compound; space group; method; calculated electronic band gap [eV]
orthorhombic YBO2S; No. 36; DFT (LDA); 2.9